Simulation summary

Compound; Space group; Case; Theory; Remark; Result; experimental value
CaLaAu4Zn2; P4/mmm; -; DFT-r2SCAN; -; N(E_F) 0.46 per eV per atom; -
C9H6CoN8O2; C2; -; r2SCAN+rVV10; -; "single-crystal elastic constant C44 19.2 GPa; single-crystal elastic constant C55 11.8 GPa; single-crystal elastic constant C66 8.0 GPa; single-crystal elastic constant C15 -2.6 GPa; single-crystal elastic constant C25 -4.7 GPa; single-crystal elastic constant C35 -20.6 GPa"; -
AuGaSi; C2/m; -; DFT-r2SCAN; -; "occupation n_3p per Si atom 2.8; occupied Si 3p band center relative to the Fermi level -4.23 eV"; -
Rb4Sr2ZrNbO7N; P1; -; an estimate of Ce³⁺'s light (r2SCAN+U ΔSCF and a learned potential's force constants, scaled to measurement); -; estimated E_em (Ce³⁺, 5d→4f) 1.67 eV; -
FePb2Sb; P-1; -; r2SCAN+rVV10; -; volume per atom 27.5 Å^3/atom; -
CsHI2; I4/mcm; -1.5% axial strain along [100] at fixed cross-section; DFT-PBEsol; -; "directionally averaged hole effective mass (harmonic mean) 0.935 mₑ; E_strain 0.452 meV/atom; uniaxial stress σ (positive in tension) -0.243 GPa"; -
K2Ca(SO4)2·H2O; P21/m; -; DFT-r2SCAN; -; "electric field gradient V_zz at K -0.93 ×10²¹ V/m²; EFG asymmetry (K) 0.26; absolute value of the nuclear quadrupole coupling constant of potassium 1.35 MHz; highest K NQR frequency 0.684 MHz; electric field gradient V_zz at Ca 1.50 ×10²¹ V/m²; EFG asymmetry (Ca) 0.77"; -
Y2Al3Si2; C2/m; -; PET-OMat-S (machine-learned potential); -; "Voigt–Reuss–Hill shear modulus 61.32 GPa; polycrystalline Young's modulus (Hill) 147.1 GPa; Hill-averaged Poisson ratio 0.199; polycrystalline longitudinal sound velocity 6.473 km/s; v_t (polycrystal) 3.966 km/s; elastic-constant Debye temperature T_D 487.1 K"; -
VF4; I4/mmm; -; r2SCAN+U+rVV10; -; "energy above hull (E_hull) 0.0 meV/atom; crystal density 3.60 g/cm³"; VF4 (P21/m): density 3.15 g/cm³
TlTbS2; R-3m; -; r2SCAN+rVV10; -; "electric field gradient V_zz at Tl -7.42 ×10²¹ V/m²; EFG asymmetry (Tl) 0.00; electric field gradient V_zz at S 1.11 ×10²¹ V/m²; EFG asymmetry (S) 0.00; absolute value of the nuclear quadrupole coupling constant of sulfur 1.87 MHz; highest S NQR frequency 0.935 MHz"; -
ErCuW2O8; P2/c; -; DFT-r2SCAN; -; "occupation n_2p per O atom 4.9; centroid of the occupied O 2p PDOS (E_VBM = 0) -5.16 eV"; -
MnGa; R-3m; Ge_Ga (site 1 of 3), substitution level 1/13; AM05; -; "density of electronic states g(E) within roughly 0.4 eV on either side of the Fermi level 0.729 states/eV per atom; spin polarization near E_F 0.24 %; cell spin magnetic moment 30.79 μ_B; largest local spin magnetic moment μ_spin 2.668 μ_B"; -
Im-3m Na(110) on R-3m KErTe2(10-11); -; -; r2SCAN+rVV10; -; "minimum atom–atom distance between film and substrate 3.09 Å; interface dipole 0.418 eV"; -
Ti2Co2Pd; P4/mbm; -; DFT-r2SCAN; -; "MFA critical temperature T_c 573 K; Curie-Weiss temperature θ_CW 485 K"; -
BiSb3Se4Te2; R3m; -; r2SCAN+rVV10; -; volume per atom 29.4 Å^3/atom; -
FePtPdNi; R3m; -; PET-OMat-S (machine-learned potential); -; "Voigt–Reuss–Hill shear modulus 76.33 GPa; polycrystalline Young's modulus (Hill) 197.8 GPa; elastic stiffness c11 276.1 GPa; elastic stiffness c12 112.2 GPa; elastic stiffness c13 91.86 GPa; elastic stiffness c33 310.7 GPa"; -
Cu2HgSiSe2S2; C2; -; r2SCAN+rVV10; -; O2 uptake by weight in the first reaction step 1.1 %; -
Sr2Ru3B5; C2; -; DFT-r2SCAN; -; "ratio of absorption cross-section to particle volume for a small sphere suspended in water at wavelengths of 400 to 700 nm 13 μm²/μm³; ratio of absorption cross-section to particle volume for a small sphere suspended in water at wavelengths of 700 to 1350 nm 6.1 μm²/μm³"; -
Y2NiPt; Pmn21; -; DFT-r2SCAN; -; "electric field gradient V_zz at Ni 2.94 ×10²¹ V/m²; EFG asymmetry (Ni) 0.97; absolute value of the nuclear quadrupole coupling constant of nickel 11.5 MHz; highest Ni NQR frequency 6.59 MHz"; -
In2Ga9Sn; P4/mmm; -; DFT-r2SCAN; -; "mean Bader atomic volume of indium 21.6 Å³; mean Bader atomic volume of gallium 19.6 Å³; mean Bader atomic volume of tin 23.8 Å³"; -
Ba2Mn4PbGe3; Amm2; -; PET-OMat-S (machine-learned potential); doubtful: it relaxed to a cell whose proportions differ from the given one's by over 8%; volume per atom 24.2 Å^3/atom; -
Bi3Se4; R-3m; -3% biaxial strain in the (0001) plane; mBEEF; -; density of electronic states g(E) within roughly 0.2 eV on either side of the Fermi level 0.462 states/eV per atom; -
Mg2MoO4(SeO3); P21; -; DFT-r2SCAN; -; "effective electron mass in the a direction 8.3 mₑ; electron effective mass perpendicular to the ab plane 21 mₑ; electron effective mass along [010] 32 mₑ"; -
YBi2O4I; P4/mmm; -; DFT-r2SCAN; without LO-TO splitting; maximum zone-center phonon frequency (no LO-TO splitting) 534 cm⁻¹; -
hexagonal GaN; -; Mn_Ga; DFT-HSE06; -; "(+/2+) defect level above the top of the valence band 0.48 eV; (+/2+) defect level below the bottom of the conduction band 2.72 eV; (0/+) defect level above the top of the valence band 0.91 eV; (0/+) defect level below the bottom of the conduction band 2.29 eV; (−/0) defect level above the top of the valence band 1.61 eV; (−/0) defect level below the bottom of the conduction band 1.59 eV"; GaN (P63mc): defect level above the valence band 1.8 eV (for Mn, acceptor ionization energy), defect level below the conduction band 1.9 eV (film, for Mn, acceptor, optical threshold, approximate, optical absorption)
Ba5Mn5O13; P4/m; lattice parameters set to Sr5Mn5O13 values; PBEsol+DMFT; -; "long-time d-shell moment in the paramagnet (maximum over sites) 3.791 μ_B; maximum instantaneous local moment of a d shell 3.898 μ_B"; -
Dy2Ru2O7; Fd-3m; at 300 K; DFT-r2SCAN; -; "phonon thermal conductivity 4.7 W/(m·K); lattice contribution to thermal conductivity in the isotopically pure limit 4.7 W/(m·K); lattice thermal conductivity κ_L for 100 nm grains 2.7 W/(m·K); phonon thermal diffusivity 1.7 mm²/s; constant-volume volumetric heat capacity ρc_v 2.71 MJ/(m³ K); heat-capacity-weighted anharmonic phonon linewidth as a percentage of frequency 2.9"; -
Cr2Ir3Zn; P4/mmm; -; DFT-r2SCAN; -; "Drude plasma energy ħΩ_p 4.29 eV; √⟨v_F²⟩ 3.68 ×10⁵ m/s; λ × ρ_0 11.7 ×10⁻¹⁶ Ω m²; plasma frequency along the direction where it is lowest 2.97 eV; maximum Drude plasma frequency 4.81 eV; ρ_0λ along the best axis 9.64 ×10⁻¹⁶ Ω m²"; -
Y2Ni3Ge; P63/mmc; -; DFT-r2SCAN; -; "Drude plasma energy ħΩ_p 2.93 eV; √⟨v_F²⟩ 3.18 ×10⁵ m/s; λ × ρ_0 20.4 ×10⁻¹⁶ Ω m²; plasma frequency along the direction where it is lowest 2.32 eV; maximum Drude plasma frequency 3.88 eV; ρ_0λ along the best axis 14.0 ×10⁻¹⁶ Ω m²"; -
AgCuPSe4; I-4; -; r2SCAN+rVV10; -; "wavelength of the dip in reflectivity 460 nm; reflectivity at the bottom of the spectral dip 21 %"; -
ScInSn; P21/c; -; DFT-r2SCAN; -; "occupation n_3d per Sc atom 1.9; occupied Sc 3d band center relative to the Fermi level -1.57 eV; occupation n_5s per In atom 1.2; occupied In 5s band center relative to the Fermi level -5.30 eV; occupation n_5p per In atom 2.0; occupied In 5p band center relative to the Fermi level -3.36 eV"; -
Ba2MgZn3In4; P-4m2; -; DFT-r2SCAN; -; "electric field gradient V_zz at Ba 4.50 ×10²¹ V/m²; EFG asymmetry (Ba) 0.33; absolute value of the nuclear quadrupole coupling constant of barium 25.7 MHz; highest Ba NQR frequency 13.1 MHz; electric field gradient V_zz at Mg -0.73 ×10²¹ V/m²; EFG asymmetry (Mg) 0.00"; -